r2SCAN predicts that CdHgTe2 [P3m1] has a volume of the unit cell of 141.2 Å³ and a number of formula units Z of 1.
SG4 predicts that AlGa [Cmcm] has a unit cell volume (8 atoms) of 143.0 Å³.